Na2BeO2 (P21/c) by DFT (r2SCAN) -> largest electro-optic tensor element r_ij 0.00 pm/V, maximum n³r 0.00 pm/V, largest electro-optic n³r normalised to the permittivity along the field 0.00 pm/V
BeSeO3·H2O (P212121) by DFT (r2SCAN) -> largest electro-optic tensor element r_ij 0.38 pm/V, maximum n³r 1.76 pm/V, largest electro-optic n³r normalised to the permittivity along the field 0.29 pm/V
AgBS₂ (I-42d) by DFT (r2SCAN) -> largest electro-optic tensor element r_ij 2.36 pm/V, maximum n³r 43.4 pm/V, largest electro-optic n³r normalised to the permittivity along the field 4.58 pm/V
chalcopyrite zinc germanium phosphide by DFT (r2SCAN) -> largest electro-optic tensor element r_ij 3.00 pm/V, maximum n³r 103 pm/V, largest electro-optic n³r normalised to the permittivity along the field 8.46 pm/V
tantalum pentoxide (Ta₂O₅) (Cm) by DFT (r2SCAN) -> largest electro-optic tensor element r_ij 2.76 pm/V, maximum n³r 25.9 pm/V, largest electro-optic n³r normalised to the permittivity along the field 1.15 pm/V
strontium dodecahydro-closo-dodecaborate (SrB₁₂H₁₂) (P31c) by DFT (r2SCAN) -> largest electro-optic tensor element r_ij 3.27 pm/V, maximum n³r 16.7 pm/V, largest electro-optic n³r normalised to the permittivity along the field 3.77 pm/V
Ba₃F₁₆Mg₄Sr (Cm) by DFT (r2SCAN) -> largest electro-optic tensor element r_ij 1.84 pm/V, maximum n³r 5.96 pm/V, largest electro-optic n³r normalised to the permittivity along the field 0.42 pm/V
Ba₁₂Cl₅F₁₉ (P-62m) by DFT (r2SCAN) -> largest electro-optic tensor element r_ij 0.15 pm/V, maximum n³r 0.63 pm/V, largest electro-optic n³r normalised to the permittivity along the field 0.07 pm/V
silver aluminum sulfide (AgAlS₂) (Pna2₁) by DFT (r2SCAN) -> largest electro-optic tensor element r_ij 1.63 pm/V, maximum n³r 20.0 pm/V, largest electro-optic n³r normalised to the permittivity along the field 2.60 pm/V
AgScTe2 (R3m) by r²SCAN and r²SCAN+rVV10 -> largest electro-optic tensor element r_ij 1.27 pm/V, maximum n³r 39.9 pm/V, largest electro-optic n³r normalised to the permittivity along the field 3.38 pm/V
CdMgS₂ (Cm) by DFT (r2SCAN) -> largest electro-optic tensor element r_ij 2.18 pm/V, maximum n³r 20.7 pm/V, largest electro-optic n³r normalised to the permittivity along the field 2.76 pm/V
F₂OTe (P2₁) by DFT (r2SCAN) -> largest electro-optic tensor element r_ij 14.1 pm/V, maximum n³r 72.9 pm/V, largest electro-optic n³r normalised to the permittivity along the field 5.61 pm/V
N₂O₃Ti₃ (Cm) by DFT (r2SCAN) -> largest electro-optic tensor element r_ij 7.21 pm/V, maximum n³r 158 pm/V, largest electro-optic n³r normalised to the permittivity along the field 3.50 pm/V
AsCa₂O₇V (Cm) by DFT (r2SCAN) -> largest electro-optic tensor element r_ij 4.75 pm/V, maximum n³r 27.9 pm/V, largest electro-optic n³r normalised to the permittivity along the field 2.96 pm/V
CaO₈Zn₇ (P3m1) by DFT (r2SCAN) -> largest electro-optic tensor element r_ij 3.65 pm/V, maximum n³r 30.8 pm/V, largest electro-optic n³r normalised to the permittivity along the field 3.30 pm/V
PdF4 (Fdd2) by DFT (r2SCAN) -> largest electro-optic tensor element r_ij 5.91 pm/V, maximum n³r 46.6 pm/V, largest electro-optic n³r normalised to the permittivity along the field 11.3 pm/V